Cr2IrB2 (chromium iridium boride) (Pnnm) was studied in r2SCAN, where its bare plasma frequency ω_pl equals 2.26 eV, its RMS Fermi velocity equals 2.07 ×10⁵ m/s, its interconnect figure of merit ρλ equals 24.3 ×10⁻¹⁶ Ω m², its minimum plasma frequency equals 1.42 eV, its largest principal plasma frequency equals 3.33 eV and its product of bulk resistivity and mean free path (ρ_0λ) along the optimal axis equals 14.3 ×10⁻¹⁶ Ω m².